* Sc2W4Si5 (Ibam): r²SCAN spectral reflectance R(λ) at 450 nm 48 %, spectral reflectance R(λ) at 550 nm 50 %, spectral reflectance R(λ) at 633 nm 50 %, spectral reflectance R(λ) at 650 nm 49 %
* monoclinic IrGe2 (C2/m, No. 12): r²SCAN spectral reflectance R(λ) at 450 nm 49 %, spectral reflectance R(λ) at 550 nm 46 %, spectral reflectance R(λ) at 633 nm 46 %, spectral reflectance R(λ) at 650 nm 45 %